When electrons in rock-salt PbTe (Fm-3m) is calculated with HSE06 + spin-orbit coupling, the max. power factor/τ (Seebeck magnitude ≥ 100 μV/K, T = 300 K) is 4.8 ×10¹⁰ W/(m K² s), the max. power factor/τ (Seebeck magnitude ≥ 100 μV/K, T = 600 K) is 15 ×10¹⁰ W/(m K² s) and the max. power factor/τ (Seebeck magnitude ≥ 100 μV/K, T = 900 K) is 40 ×10¹⁰ W/(m K² s).
When CB electrons in SbO(PO₄) (C2/c, No. 15) is calculated with r2SCAN + spin-orbit coupling, the peak relaxation-time-normalized power factor at 300 K is 3.3 ×10¹⁰ W/(m K² s), the peak relaxation-time-normalized power factor at 600 K is 8.9 ×10¹⁰ W/(m K² s) and the peak relaxation-time-normalized power factor at 900 K is 16 ×10¹⁰ W/(m K² s).
When holes in Ba₂PCl (R-3m, No. 166) is calculated with r2SCAN + spin-orbit coupling (remark: The undoped crystal's own electrons and holes change the coefficient by 10 μV/K or more up to 10¹⁸ per cm³ at 900 K, and the second set's often at heavier doping and lower temperature too. Those values hang on the gap, and on giving electrons and holes the same relaxation time. r2SCAN usually makes a gap too narrow. HSE06 gives these bands a gap of 1.81 eV), the peak relaxation-time-normalized power factor at 300 K is 16 ×10¹⁰ W/(m K² s), the peak relaxation-time-normalized power factor at 600 K is 20 ×10¹⁰ W/(m K² s) and the peak relaxation-time-normalized power factor at 900 K is 21 ×10¹⁰ W/(m K² s).
When electrons in MgCd4Se5 (R3m) is calculated with r2SCAN + spin-orbit coupling, the peak relaxation-time-normalized power factor at 300 K is 1.4 ×10¹⁰ W/(m K² s), the peak relaxation-time-normalized power factor at 600 K is 3.8 ×10¹⁰ W/(m K² s) and the peak relaxation-time-normalized power factor at 900 K is 6.5 ×10¹⁰ W/(m K² s).
We ran r2SCAN + spin-orbit coupling on CB electrons in BiScSe₃ (R3m, No. 160) (remark: The undoped crystal's own electrons and holes change the coefficient by 10 μV/K or more up to 10¹⁸ per cm³ at 600 K and up to 10¹⁹ at 900 K, and the second set's often at heavier doping and lower temperature too. Those values hang on the gap, and on giving electrons and holes the same relaxation time. r2SCAN usually makes a gap too narrow. HSE06 gives these bands a gap of 0.65 eV) and found that its peak relaxation-time-normalized power factor at 300 K is 2.7 ×10¹⁰ W/(m K² s), its peak relaxation-time-normalized power factor at 600 K is 7.9 ×10¹⁰ W/(m K² s) and its peak relaxation-time-normalized power factor at 900 K is 13 ×10¹⁰ W/(m K² s).
We ran r2SCAN + spin-orbit coupling on CB electrons in ordered Ga₀.₂₅Al₀.₇₅Sb (P-43m, No. 215) (remark: The undoped crystal's own electrons and holes change the coefficient by 10 μV/K or more up to 10¹⁸ per cm³ at 900 K, and the second set's often at heavier doping and lower temperature too. Those values hang on the gap, and on giving electrons and holes the same relaxation time. r2SCAN usually makes a gap too narrow. HSE06 gives these bands a gap of 0.90 eV) and found that its max. power factor/τ (Seebeck magnitude ≥ 100 μV/K, T = 300 K) is 1.4 ×10¹⁰ W/(m K² s) and its max. power factor/τ (Seebeck magnitude ≥ 100 μV/K, T = 600 K) is 5.9 ×10¹⁰ W/(m K² s).
We ran HSE06 + spin-orbit coupling on holes in AgPS (Pnma, No. 62) and found that its peak relaxation-time-normalized power factor at 300 K is 4.3 ×10¹⁰ W/(m K² s), its peak relaxation-time-normalized power factor at 600 K is 12 ×10¹⁰ W/(m K² s) and its peak relaxation-time-normalized power factor at 900 K is 21 ×10¹⁰ W/(m K² s).
We ran HSE06 + spin-orbit coupling on holes in ZnIn₂Se₃S (P1, No. 1) and found that its max. power factor/τ (Seebeck magnitude ≥ 100 μV/K, T = 300 K) is 7.8 ×10¹⁰ W/(m K² s).
When holes in ordered ZnGe₀.₅Si₀.₅As₂ (I-4, No. 82) is calculated with r2SCAN + spin-orbit coupling (remark: The undoped crystal's own electrons and holes change the coefficient by 10 μV/K or more up to 10¹⁸ per cm³ at 900 K, and the second set's often at heavier doping and lower temperature too. Those values hang on the gap, and on giving electrons and holes the same relaxation time. r2SCAN usually makes a gap too narrow. HSE06 gives these bands a gap of 1.34 eV), the max. power factor/τ (Seebeck magnitude ≥ 100 μV/K, T = 300 K) is 7.7 ×10¹⁰ W/(m K² s) and the max. power factor/τ (Seebeck magnitude ≥ 100 μV/K, T = 600 K) is 32 ×10¹⁰ W/(m K² s).
We ran HSE06 + spin-orbit coupling on CB electrons in ordered Sc₀.₁₂₅Ga₀.₈₇₅N (Cm, No. 8) and found that its peak relaxation-time-normalized power factor at 300 K is 1.9 ×10¹⁰ W/(m K² s), its peak relaxation-time-normalized power factor at 600 K is 5.3 ×10¹⁰ W/(m K² s) and its peak relaxation-time-normalized power factor at 900 K is 9.5 ×10¹⁰ W/(m K² s).
We ran HSE06 + spin-orbit coupling on electrons in Nb2NiSe2S4 (C2/m) and found that its peak relaxation-time-normalized power factor at 300 K is 0.17 ×10¹⁰ W/(m K² s), its peak relaxation-time-normalized power factor at 600 K is 0.24 ×10¹⁰ W/(m K² s) and its peak relaxation-time-normalized power factor at 900 K is 0.44 ×10¹⁰ W/(m K² s).
When CB electrons in HgP₂ (R3m, No. 160) is calculated with HSE06 + spin-orbit coupling, the max. power factor/τ (Seebeck magnitude ≥ 100 μV/K, T = 300 K) is 28 ×10¹⁰ W/(m K² s).